First-principles data

[r²SCAN+rVV10 with HSE06 band edges] tetragonal ZnSiAs2 (101) with an ilmenite-type CaSnO3 (01-12) overlayer: VBO (CaSnO3 − ZnSiAs2) = -3.04 eV, CBO (CaSnO3 − ZnSiAs2) = 0.0694 eV
[r²SCAN+rVV10 with HSE06 band edges] orthorhombic Sr2SnS4 (010) with a tetragonal InGaP2 (100) [zincblende (110)] overlayer: VBO (InGaP2 − Sr2SnS4) = 1.66 eV, CBO (InGaP2 − Sr2SnS4) = -0.149 eV
[r²SCAN+rVV10 with HSE06 band edges] orthorhombic CaTiO3 (100) with a monoclinic Cu2GeS3 (010) overlayer: VBO (Cu2GeS3 − CaTiO3) = 3.27 eV, CBO (Cu2GeS3 − CaTiO3) = 0.572 eV
[r²SCAN+rVV10 with HSE06 band edges] tetragonal AlGaAs2 (100) [zincblende (110)] with a hexagonal SrIn2P2 (10-10) overlayer: VBO (SrIn2P2 − AlGaAs2) = 1.60 eV, CBO (SrIn2P2 − AlGaAs2) = 0.853 eV
[r²SCAN+rVV10 with HSE06 band edges] cubic Si (110) with a fluorite CaF2 (110) overlayer, lattice match 4: VBO (CaF2 − Si) = -6.06 eV, CBO (CaF2 − Si) = 2.31 eV [measured: the interface of Si with CaF2: conduction band offset = 2.3 eV (CaF2's edge is the higher, film, (111) face, XPS)]
[r²SCAN+rVV10 with HSE06 band edges] cubic ZnGa2O4 (100) with a rhombohedral CuGaO2 (01-12) overlayer: VBO (CuGaO2 − ZnGa2O4) = 3.48 eV, CBO (CuGaO2 − ZnGa2O4) = 1.50 eV
[r²SCAN+rVV10 with HSE06 band edges] R-3m RbLaSe2(11-20) on C2/m As2Te3(001): VBO (RbLaSe2 − As2Te3) = -1.02 eV, CBO (RbLaSe2 − As2Te3) = 1.18 eV
[r²SCAN+rVV10 with HSE06 band edges] orthorhombic PbO (100) with an orthorhombic GeS (100) overlayer: VBO (GeS − PbO) = 0.50 eV, CBO (GeS − PbO) = -0.72 eV
[r²SCAN+rVV10 with dielectric-dependent hybrid r²SCAN band edges] tetragonal Ga2AsP (100) [zincblende (110)] with a cubic SiGe (110) overlayer, lattice match 3 (remark: this method missed its lab check): VBO (SiGe − Ga2AsP) = 0.52 eV, CBO (SiGe − Ga2AsP) = -0.31 eV
[r²SCAN+rVV10 with dielectric-dependent hybrid r²SCAN band edges] cubic CuI (110) with a tetragonal CdSnP2 (110) overlayer (remark: not checked against measurements): VBO (CdSnP2 − CuI) = 0.01 eV, CBO (CdSnP2 − CuI) = -1.64 eV
[r²SCAN+rVV10 with HSE06 band edges] cubic BaF2 (110) with a chalcopyrite AgAlTe2 (110) overlayer: VBO (AgAlTe2 − BaF2) = 4.82 eV, CBO (AgAlTe2 − BaF2) = -2.05 eV
[r²SCAN+rVV10 with HSE06 band edges] Fm-3m Cs2SnCl6(110) on Pn-3m Cu2O(110): VBO (Cs2SnCl6 − Cu2O) = -2.04 eV, CBO (Cs2SnCl6 − Cu2O) = -0.0720 eV
[r²SCAN+rVV10 with HSE06 band edges] F-43m BN(110) on Pbca HfO2(010), fit 4: VBO (BN − HfO2) = 2.75 eV, CBO (BN − HfO2) = 2.53 eV
[r²SCAN+rVV10 with HSE06 band edges] I-42d CuGaTe2(110) on F-43m GaSb(110): VBO (CuGaTe2 − GaSb) = -0.35 eV
[r²SCAN+rVV10 with HSE06 band edges] F-43m SiGe(110) on Pnnm RuAs2(010): VBO (SiGe − RuAs2) = 0.87 eV, CBO (SiGe − RuAs2) = 0.88 eV
[r²SCAN+rVV10 with HSE06 band edges] zircon-type TaBO4 (110) with a tetragonal MgAs4 (101) overlayer: VBO (MgAs4 − TaBO4) = 3.68 eV, CBO (MgAs4 − TaBO4) = -0.21 eV
[HSE] P-4m2 Ga2AsP(112) [zincblende (110)] on P-4m2 InGaP2(100) [zincblende (110)], fit 4 (remark: not checked against measurements): VBO (Ga2AsP − InGaP2) = 0.14 eV, CBO (Ga2AsP − InGaP2) = 0.11 eV
[r²SCAN+rVV10 with HSE06 band edges] Fm-3m GeTe(110) on P212121 BaSiO3(001): VBO (GeTe − BaSiO3) = 3.70 eV, CBO (GeTe − BaSiO3) = -2.48 eV
[r²SCAN+rVV10 with HSE06 band edges] cubic TiNiSn (110) with a cubic CdSe (110) overlayer: VBO (CdSe − TiNiSn) = -1.28 eV, CBO (CdSe − TiNiSn) = -0.49 eV
[r²SCAN+rVV10 with HSE06 band edges] orthorhombic AgCu2PS4 (010) with an orthorhombic Y3TaO7 (110) overlayer: VBO (Y3TaO7 − AgCu2PS4) = -2.43 eV, CBO (Y3TaO7 − AgCu2PS4) = 0.14 eV
[r²SCAN+rVV10 with HSE06 band edges] cubic GaAs (100) with a cubic MnSe (100) overlayer: VBO (MnSe − GaAs) = -0.525 eV, CBO (MnSe − GaAs) = 0.366 eV
[r²SCAN+rVV10 with HSE06 band edges] rhombohedral In6WO12 (0001) with a hexagonal MoTe2 (0001) overlayer: VBO (MoTe2 − In6WO12) = 2.38 eV, CBO (MoTe2 − In6WO12) = -0.14 eV
[r²SCAN+rVV10 with HSE06 band edges] SiO2 (110) (I-42d) with a rhombohedral MgB9N (10-11) overlayer: VBO (MgB9N − SiO2) = 3.82 eV, CBO (MgB9N − SiO2) = -1.66 eV
[r²SCAN+rVV10 with HSE06 band edges] R3m KBrO3(11-20) on Immm K2PtS2(011): VBO (KBrO3 − K2PtS2) = -3.84 eV, CBO (KBrO3 − K2PtS2) = -1.46 eV